First-principles data

At the r2SCAN level, Ag5 B1 S4 (space group Pmmn) shows an Ag 4d projected DOS at the Fermi level (states/eV per Ag atom) of 0.006, a B 2p projected DOS at the Fermi level (states/eV per B atom) of 0.00 and a S 3p projected DOS at the Fermi level (states/eV per S atom) of 0.021.

According to r2SCAN, Ag2ZnGeTe4 (space group I-42m) has an enthalpy of formation of -0.2 eV atom⁻¹.